{"formula": "Li-Pt-In compound LiPtIn2", "sg": "Fm-3m", "xc": "PBEsol", "unit-cell volume (Z = 4) [Å³]": 276.1}
{"formula": "Li2TaNbS6 (lithium tantalum niobium sulfide)", "sg": "R3", "xc": "MACE-MPA-0 (machine-learned potential)", "unit-cell volume (hexagonal axes) [Å³]": 1178, "number of formula units Z": 6}
{"formula": "PdTl2F6 (palladium thallium fluoride)", "sg": "Fm-3m", "xc": "r²SCAN+SOC", "unit-cell volume (Z = 4) [Å³]": 622.2, "volume per atom [Å³]": 17.28}
{"formula": "Mn2CoGe (manganese cobalt germanide)", "sg": "Imm2", "xc": "r²SCAN", "unit-cell volume (8 atoms) [Å³]": 104.8, "volume per atom [Å³]": 13.10}